Simulation summary

HSE06 + spin-orbit coupling gives holes in Cu2O (Imma) a Seebeck coefficient at 600 K (doping 1e+18 per cm³) of 733 μV/K, a Seebeck coefficient at 600 K (doping 1e+19 per cm³) of 544 μV/K, a Seebeck coefficient at 600 K (doping 1e+20 per cm³) of 348 μV/K and a Seebeck coefficient at 600 K (doping 1e+21 per cm³) of 174 μV/K.

r²SCAN+SOC gives RuIr (Pmma) a density of states within about 0.2 eV of the Fermi level of 0.921 states/eV per atom.

DFT-r2SCAN gives ZnSiPSb (Cc) (+0.75% biaxial strain in the (001) plane) a lowest optical phonon at the zone centre (negative if imaginary) of 77.36 cm⁻¹.

DFT-r2SCAN predicts that La2Ni4SnP3 (P-4m2) has a states at the Fermi level per eV per atom of its element (La 5d) of 0.47, a states at the Fermi level per eV per atom of its element (La 4f) of 0.099, a states at the Fermi level per eV per atom of its element (Ni 3d) of 0.68, a states at the Fermi level per eV per atom of its element (Sn 5s) of 0.11, a states at the Fermi level per eV per atom of its element (Sn 5p) of 0.26 and a states at the Fermi level per eV per atom of its element (P 3p) of 0.37.

r²SCAN+rVV10 gives CuZrTe2 (P21/m) a plasma frequency of 2.15 eV, a rms Fermi velocity of 3.58 ×10⁵ m/s, a resistivity times mean free path of 40.4 ×10⁻¹⁶ Ω m², a lowest plasma frequency of 1.39 eV, a highest plasma frequency of 3.05 eV and a resistivity times mean free path along best axis of 21.3 ×10⁻¹⁶ Ω m².

DFT-r2SCAN predicts that Cu2CdSiS4 (I-42m) (remark: without LO-TO splitting) has a highest zone-center phonon of 505 cm⁻¹.

PET-OMat-S (machine-learned potential) gives MnNi2Al4 (R-3m) a bulk modulus of 123 GPa.

DFT-r2SCAN gives VTe5 (Cmcm) a density of 5.72 g/cm³, an energy above competing phases of 61 meV/atom, a cohesive energy of 2.88 eV/atom and a states at Fermi level of 0.12 per eV per atom.

Boltzmann equation in PET-MAD, on a structure that the potential relaxed and DFT didn't predicts that cubic BAs (F-43m) (temperature: 300) has a share of the lattice thermal conductivity that is tunnelling between modes at 300 K by the Boltzmann equation in a learned potential of 0.08 %, a share of the heat-carrying phonons' scattering that is by four-phonon collisions at 300 K by the Boltzmann equation in a learned potential of 29.1 %, a free path beyond which half of the heat is carried at 300 K by the Boltzmann equation in a learned potential of 1160.8 nm, a lattice thermal conductivity along a at 300 K by the Boltzmann equation in a learned potential of 1215.16 W/(m K), a lattice thermal conductivity along b at 300 K by the Boltzmann equation in a learned potential of 1215.16 W/(m K) and a lattice thermal conductivity along c at 300 K by the Boltzmann equation in a learned potential of 1215.16 W/(m K). In the lab, it shows a thermal conductivity of 1000 W/(m K) (zincblende, single crystal, grown by CVT with NH4I) and a thermal conductivity of 1000 W/(m K) (zincblende, single crystal, grown by chemical vapor transport).

r²SCAN+rVV10 predicts that PdV2Te6 (C2/m) has a formation energy of -0.41 eV per atom.

DFT-r2SCAN gives RuPt5 (Cmmm) a lowest optical phonon at the zone centre (negative if imaginary) of 97.25 cm⁻¹.

DFT-r2SCAN gives Y3PdCu2 (P4/mmm) an interband ε2 (0.5 eV) of 64, an interband ε2 (0.75 eV) of 37, an interband ε2 (1 eV) of 22, an interband ε2 (1.25 eV) of 15, an interband ε2 (1.5 eV) of 10 and an interband ε2 (2 eV) of 6.5.